Calculated properties

Within DFT (PBEsol), HfPd2 (space group I4/mmm) (remark: doubtful: it relaxed to a cell whose proportions differ from the given one's by over 8%) is found to have a cell volume V of 99.12 Å³, a number of formula units Z of 2 and a volume per atom of 16.52 Å³.
Ca1 Mg1 N3 Nb1 (space group #5) was studied in SevenNet-0 (machine-learned potential), where its cell volume V equals 343.3 Å³, its number of atoms in the cell equals 24 and its volume per atom equals 14.31 Å³.